| Formula | Space group | Method | Result |
|---|---|---|---|
| ReTaO₆ | #12 | r2SCAN+rVV10 | unit cell volume (16 atoms) 207.8 Å³ |
| RuSc₆Ge₂ | #189 | r2SCAN | unit cell volume (Z = 1) 184.0 Å³ |
| Zr₃HfSi₈ | #38 | PET-OMAD-S (machine-learned potential) | unit cell volume (24 atoms) 388.8 Å³ |
| CdScCeH₇ | #6 | r2SCAN+rVV10 | unit cell volume 203.8 Å³; number of formula units Z 2 |
| ZnCdSSe | #160 | PBE | unit cell volume (hexagonal axes) 297.8 Å³; number of formula units Z 3; volume per atom 24.81 Å³ |
| Fe₂NpSi₂ | #139 | PET-OMat-S (machine-learned potential) | unit cell volume (Z = 2) 146.7 Å³ |
| Ba4RhAu | P4/mmm | r2SCAN | unit cell volume 231.6 Å³; number of formula units Z 1 |
| strontium tetraborate (SrB₄O₇) | #31 | r2SCAN | unit cell volume (Z = 2) 201.1 Å³; volume per atom 8.380 Å³ |
| IrGaS | Pmn21 | MACE-MPA-0 (machine-learned potential) | unit cell volume 101.2 Å³; number of formula units Z 2 |
| BiLu₅Se₄ | #71 | PET-OMAD-S (machine-learned potential) | unit cell volume 468.0 Å³; number of formula units Z 2 |
| CrB-type CaSi | Cmcm | SevenNet-0 (machine-learned potential) | unit cell volume (Z = 4) 189.7 Å³; volume per atom 23.71 Å³ |
| AuLaCa₂Ba | #123 | r2SCAN | unit cell volume 207.9 Å³; number of atoms in the cell 5 |